When Th2HfZr3Se6S6 (P1) is calculated with rev-vdW-DF2, the volume is 24.9 Å3/atom.
We ran r2SCAN+rVV10 on Ba2PdCl6 (P21/c) and found that its volume is 27.8 Å3/atom.
When Al5As3Se3 (Pmm2) (2 GPa) is calculated with PBEsol, the volume is 23.0 Å3/atom.
When Sc8Ni2Al (C2/m) is calculated with r²SCAN, the volume is 21.1 Å3/atom.